r2SCAN+rVV10 predicts that Ce2CI2 [R-3m] has an average volume per atom of 29.4 Å3/atom.